r²SCAN+rVV10 gives NbW3Se8 (space group Pmm2) a volume of the unit cell (Z = 1) of 252.7 Å³ and a volume per atom of 21.06 Å³.
r2SCAN gives BaGdPt₂ (space group Pmmn, orthorhombic) a volume of the conventional unit cell of 210.6 Å³ and a number of atoms in the cell of 8.
r²SCAN+rVV10 gives MnPd₂O₆ (space group P3̄1m, trigonal) a cell volume V of 98.55 Å³ and a number of formula units Z of 1.
HSE06 gives Mg₂BC₂ (space group I4/mmm, tetragonal) a unit cell volume (10 atoms) of 114.9 Å³.
r2SCAN predicts that CrZn (space group Pm-3m) has a cell volume V of 29.19 Å³, a number of formula units Z of 1 and a volume per atom of 14.60 Å³.
MACE-MPA-0 (machine-learned potential) predicts that orthorhombic-II zirconia has a cell volume (Z = 4) of 127.1 Å³.
HSE06 gives Ta₂Si₃C₅ (space group P3m1, trigonal) a conventional cell volume of 118.5 Å³, a number of formula units Z of 1 and a volume per atom of 11.85 Å³.
vdW-DF3-opt1 predicts that AuScTe₂ (space group I4̄2d, tetragonal) has a cell volume of 522.4 Å³ and a number of atoms in the cell of 16.
PET-OMat-S (machine-learned potential) predicts that CsAlH2 (space group Cmcm) has a cell volume of 388.6 Å³ and a number of atoms in the cell of 16.
PBEsol predicts that PtRh₃Al (space group Imm2, orthorhombic) has a cell volume V of 138.3 Å³ and a number of formula units Z of 2.
r2SCAN gives NaCaIrH₆ (space group P4/nmm, tetragonal) a unit cell volume of 190.0 Å³, a number of atoms in the cell of 18 and a volume per atom of 10.56 Å³.
r2SCAN predicts that Y₆CrGe (space group C2/m, monoclinic) has a unit cell volume of 930.6 Å³ and a number of formula units Z of 4.
r2SCAN predicts that EuOH (space group R3̄m, rhombohedral) has a unit cell volume (hexagonal axes) of 244.4 Å³ and a number of formula units Z of 6.
r2SCAN gives HgUO₄ (space group Cmmm, orthorhombic) a unit cell volume (Z = 2) of 186.2 Å³.
r2SCAN predicts that Ba₂Sr₄C₉ (space group C2/m, monoclinic) has a unit cell volume of 551.1 Å³ and a number of atoms in the cell of 30.
PBEsol predicts that PbB₂Se₂S₂ (space group C2, monoclinic) has a cell volume of 281.4 Å³, a number of atoms in the cell of 14 and a volume per atom of 20.10 Å³.
r²SCAN-L predicts that InAl4PAs4 (space group Imm2) has a cell volume V of 467.1 Å³ and a number of formula units Z of 2.
rVV10 gives HfZr₃O₈ (space group P422, tetragonal) a unit cell volume of 137.7 Å³ and a number of formula units Z of 1.
PBE predicts that TaSbO₄ (space group C2/c, monoclinic) has a unit cell volume of 339.1 Å³ and a number of atoms in the cell of 24.
r²SCAN+D4 predicts that CN₂S₂Cl (space group P2₁/c, monoclinic) has a unit-cell volume of 442.8 Å³ and a number of formula units Z of 4.
r2SCAN predicts that Ba₄Pt₄Zn₃Cd (space group Imm2, orthorhombic) has a unit cell volume of 642.7 Å³ and a number of formula units Z of 2.
PBE predicts that SnPbSe₂ (space group P4/mmm, tetragonal) has a unit cell volume of 115.8 Å³ and a number of atoms in the cell of 4.
Tersoff (force field) predicts that zinc-blende SiGe (space group F-43m) has a unit-cell volume of 170.2 Å³, a number of formula units Z of 4 and a volume per atom of 21.27 Å³.
PBEsol gives TaWMo (space group Amm2, orthorhombic) a volume of the conventional unit cell (12 atoms) of 193.3 Å³ and a volume per atom of 16.11 Å³.